Computed values

r2SCAN+rVV10 run on CsK2LaI6 [R3] finished: mean Bader basin volume (Cs) = 41.3 Å³, mean Bader basin volume (K) = 23.0 Å³, mean Bader basin volume (La) = 23.5 Å³, mean Bader basin volume (I) = 59.7 Å³
r²SCAN run on Ca2Pt2Au [Immm] finished: mean Bader basin volume (Ca) = 13.5 Å³, mean Bader basin volume (Pt) = 26.9 Å³, mean Bader basin volume (Au) = 26.4 Å³
r²SCAN run on KPtGe2 [Cmcm, No. 63] finished: mean Bader basin volume (K) = 21.0 Å³, mean Bader basin volume (Pt) = 25.1 Å³, mean Bader basin volume (Ge) = 23.6 Å³
r2SCAN+U+rVV10 run on Co2PdBr6 [C2/c, No. 15] finished: mean Bader basin volume (Co) = 14.1 Å³, mean Bader basin volume (Pd) = 18.3 Å³, mean Bader basin volume (Br) = 32.9 Å³